Compound & Space group & Case & Functional & Remark & Result \\
\hline
orthorhombic HfCo5B2 & Immm, #71 & - & DFT-r2SCAN & - & resistivity times mean free path along worst axis 18.3 ×10⁻¹⁶ Ω m²; spin polarisation of current 27 % \\
Li2HgSnS2Te2 & C2 & +1.8% shear strain between [010] and [001] & PET-MAD-S 1.6 (machine-learned potential) & - & energy relative to the unstrained cell 0.525 meV/atom; shear stress 0.342 GPa \\
tetragonal W2Fe & I4/mcm, #140 & - & DFT-r2SCAN & - & absorption of a small sphere in water (400 to 700 nm) 8.6 μm²/μm³; absorption of a small sphere in water (700 to 1350 nm) 3.2 μm²/μm³ \\
trigonal W2TiSi2C5 & P3m1, #156 & point defect Sb_{Si} (site 2 of 2), substitution level 1/8 & BLYP & doubtful: it includes the strain energy of another functional's geometry & substitution energy 3.02 eV \\
ScPd2In3 & Pmc21 & - & DFT-r2SCAN & - & bulk modulus 98 GPa \\
ScGeTe & P4/nmm & (100) surface, 17.2 Å film & DFT-HSE06 & - & work function 4.60 eV \\
monoclinic GdB12H12 & Cc, #9 & - & DFT-r2SCAN & has imaginary modes; without LO-TO splitting & highest zone-center phonon frequency 2667 cm⁻¹ \\
trigonal TiNi3Al2 & P-3m1, #164 & - & DFT-r2SCAN & - & resistivity times mean free path along worst axis 17.2 ×10⁻¹⁶ Ω m² \\